DFT results

| crystal | space group | theory | result |
|---|---|---|---|
| Cd4PbSe3Te2 | Cm | HSEsol+SOC | cell volume 629.8 Å³; number of formula units Z 2 |
| Ca6CeO8 | Fm-3m | hybrid DFT (HSE06) | volume of the conventional unit cell 907.2 Å³; number of formula units Z 4; volume per atom 15.12 Å³ |